GW (G₀W₀@r²SCAN) run on cotunnite-type SrH2 (Pnma) finished: calculated VBM–CBM gap = 5.36 eV